Within HSE06 + SOC, p-type transport in chalcopyrite zinc germanium diarsenide (space group No. 122) is found to have a thermoelectric power (TEP) at 900 K with doping of 1e+18 per cubic centimetre of 602 μV/K, a thermoelectric power (TEP) at 900 K with doping of 1e+19 per cubic centimetre of 412 μV/K, a thermoelectric power (TEP) at 900 K with doping of 1e+20 per cubic centimetre of 231 μV/K and a thermoelectric power (TEP) at 900 K with doping of 1e+21 per cubic centimetre of 99 μV/K.

Within r2SCAN+U, Mg4MnO5 (space group I4/m) is found to have an average volume per atom of 10 Å^3/atom.

Within r2SCAN, RhBaSi2 (space group No. 63) is found to have an ε2^inter(0.5 eV) of 40, an ε2^inter(0.75 eV) of 31, an ε2^inter(1 eV) of 23, an ε2^inter(1.25 eV) of 18, an ε2^inter(1.5 eV) of 13 and an ε2^inter(2 eV) of 8.8.

Zr3Ti2TaN6 (space group C2/m) was studied in r2SCAN, where its Zr 4d contribution to N(EF) in states per eV per Zr atom equals 0.46, its Ti 3d contribution to N(EF) in states per eV per Ti atom equals 0.98, its Ta 5d contribution to N(EF) in states per eV per Ta atom equals 0.59 and its N 2p contribution to N(EF) in states per eV per N atom equals 0.12.

Sc6CoNi2 (space group Immm) was studied in r2SCAN, where its Sc 3d contribution to N(EF) in states per eV per Sc atom equals 0.78, its Co 3d contribution to N(EF) in states per eV per Co atom equals 0.27 and its Ni 3d contribution to N(EF) in states per eV per Ni atom equals 0.26.

Within r2SCAN, IrMgAgF6 (space group No. 163) is found to have a mean force-constant self-term for Ag of 56 N/m, a mean force-constant self-term for Mg of 182 N/m, a mean force-constant self-term for Ir of 629 N/m and a mean force-constant self-term for F of 139 N/m.

Within r2SCAN, CeIr2Ge2 (space group P4/nmm) is found to have a stiffness coefficient c11 of 238 GPa, a stiffness coefficient c12 of 107 GPa, a stiffness coefficient c13 of 123 GPa, a stiffness coefficient c33 of 250 GPa, a stiffness coefficient c44 of 65.0 GPa and a stiffness coefficient c66 of 54.2 GPa.

Co3Cu3Te2O12 (space group No. 199) was studied in r2SCAN+U, where its net magnetization equals 0.1 μB/atom.

Within HSE06, a Si vacancy (V_Si) in MgCa2BaSi2O8 (space group No. 147) is found to have a (0/1−) thermodynamic transition level above the valence band edge of 3.00 eV, a (0/1−) thermodynamic transition level below the conduction band edge of 3.93 eV, a (3−/4−) thermodynamic transition level above the valence band edge of 3.45 eV and a (3−/4−) thermodynamic transition level below the conduction band edge of 3.48 eV.

CrVO4-type titanium(III) orthophosphate was studied in r2SCAN+U, where its u_rms(O) along a at 298 K equals 0.078 Å, its square root of the b-axis mean-square displacement of O at 298 K equals 0.079 Å and its rms displacement of O along c at 298 K equals 0.081 Å.

Within r2SCAN+rVV10, P6/mmm LaZn5(10-10) on Pna21 ZnGeN2(120) (remark: this method failed a lab check: work of separation) is found to have an interface separation energy of 2.88 J/m2.

Ti 2p in pseudobrookite magnesium dititanate (reference: titanium, in space group 194) was studied in r2SCAN, where its binding energy relative to the valence band maximum equals 455.15 eV, its binding energy shift ΔEB equals 1.35 eV, its initial-state CLS equals -0.61 eV and its screening contribution to ΔEB equals 1.97 eV.

Within r2SCAN, CuIrMg3 (space group No. 63) is found to have a formation energy per atom of -0.2 eV per atom.

CaNi2Ga (space group R-3m) was studied in r2SCAN, where its formation energy per atom equals -0.4 eV per atom.

Within r2SCAN, Hf3Ir2Zn3 (space group P-62m) is found to have a closest Hf–Ir contact distance of 2.69 Å and a minimum Zn–Zn interatomic distance of 2.73 Å.

Mg2HgF6 (space group P42/mnm) was studied in HSE06, where its computed minimum direct band gap equals 5.27 eV.

Within r2SCAN+rVV10, ZnTl3Cl5 (space group No. 140) is found to have an electron effective mass for density of states calculations of 0.81 m_0, an effective DOS Nc (T = 300 K) of 1.8e+19 per cm³, an energy difference between the first and second conduction bands of 0.28 eV, a hole effective mass mh* of 1.5 m_0, a hole DOS effective mass of 3.9 m_0 and an effective density of states in the valence band at 300 K of 1.9e+20 per cm³.

RbPTeSe3 (space group No. 12) was studied in r2SCAN+rVV10, where its ⟨q_Bader⟩(Rb) equals 0.82 e, its ⟨q_Bader⟩(P) equals 0.41 e, its ⟨q_Bader⟩(Te) equals 0.11 e and its ⟨q_Bader⟩(Se) equals -0.45 e.

Within r2SCAN+rVV10, AcNa5Br8 (space group No. 82) is found to have a ⟨q_Bader⟩(Na) of 0.88 e, a ⟨q_Bader⟩(Ac) of 2.16 e and a ⟨q_Bader⟩(Br) of -0.82 e.

Within r2SCAN+rVV10 with HSE06 band edges, a Sn antisite on the Cd site (Sn_Cd) in Sn2CdCaSe4 (space group No. 10) (growth conditions giving the lowest defect formation energy) (remark: further charges may be stable) is found to have an energy of defect formation with the Fermi level at the gap centre of 0.23 eV.

La2OTeS (space group No. 46) was studied in r2SCAN, where its hole effective mass (harmonic mean over directions) equals 0.557 m_0, its maximum phonon frequency at Γ (simulation cell) equals 438.5 cm^-1 and its mixing energy relative to La2OS2 and La2OTe2 in the Ibam structure equals 59.54 meV per atom.

C14H10Br4FeS9 (space group No. 2) was studied in rVV10+SOC, where its net magnetization equals 0.1 μB/atom.

Within r2SCAN+rVV10, C7H8BrNO2S (space group No. 14) is found to have a computed minimum direct band gap of 4.02 eV.

SrScPt2Zn (space group I-4m2) was studied in PBEsol, where its N(E) within ~0.2 eV of EF equals 0.497 states/eV per atom, its Voigt–Reuss–Hill shear modulus equals 29.26 GPa, its aggregate Young's modulus Y (VRH) equals 79.54 GPa, its C11 equals 111.2 GPa, its C12 equals 76.67 GPa and its C13 equals 82.30 GPa.